Computed values

- TiNi2Ga in P4/mmm, neutral Ti vacancy, 32-atom cell: HSE12s density of states within about 0.4 eV of the Fermi level 0.491 states/eV per atom
- lithium neptunium sulfide Li3NpS4 in Pmmm, orthorhombic: HSE06 density of states within about 0.4 eV of the Fermi level 0.243 states/eV per atom, spin polarisation near the Fermi level 91.77 %, largest spin moment on one atom 2.574 μB
- Sc-Ir-Ni compound Sc2IrNi in Fm-3m, cubic: mBEEF density of states within about 0.4 eV of the Fermi level 0.516 states/eV per atom
- vanadium iridium oxide VIrO5 in C2/c, monoclinic, neutral Ir-site vacancy (v_{Ir}), 28 atoms per supercell: v2-sregTM density of states within about 0.4 eV of the Fermi level 0.379 states/eV per atom, spin polarisation near the Fermi level -2.57 %, net spin moment of the cell 0.957 μB, largest spin moment on one atom 0.758 μB